compound & space group & system & functional & remark & k (589 nm) \\
\hline
W$_6$SnPb & Pm$\bar{3}$ & superlattice with a 1 + 1 repeat & DFT-r2SCAN & doubtful: two programs disagree under PBEsol & 3.127 \\